Crystal; Space group; Theory; Result
MgHgS2; Pmc21; PBEsol; "cell volume 190.8 Å³; number of atoms in the cell 8; volume per atom 23.84 Å³"
cubic Laves phase GdMg2; -; r2SCAN+rVV10; unit-cell volume (24 atoms) 633.4 Å³